| crystal | symmetry | method | result | measured |
|---|---|---|---|---|
| Sb2S3 | C2/m | r2SCAN+D3(BJ) | density 4.443 g/cm³; mean distance to the nearest neighbour 2.483 Å; lattice constant a 14.35 Å; lattice constant b 3.787 Å; lattice constant c 9.430 Å; β of the conventional cell 97.50 ° | Sb2S3 (stibnite, Pnma): density 4.63 g/cm³ (specific gravity of mineral) |
| Ca-Ag compound CaAg | Cmcm, no. 63 | r2SCAN | density 4.58 g/cm³; energy above competing phases -31 meV/atom; cohesive energy 2.78 eV/atom; states at Fermi level 0.62 per eV per atom | - |
| sodium magnesium tin telluride Na2MgSnTe4 | I-42m, no. 121 | r2SCAN+rVV10 | density 4.74 g/cm³; energy above competing phases 12 meV/atom; cohesive energy 2.96 eV/atom | - |
| Cs3AgSi5 | Imm2 | r2SCAN | density 3.34 g/cm³; energy above competing phases 105 meV/atom; cohesive energy 3.15 eV/atom | - |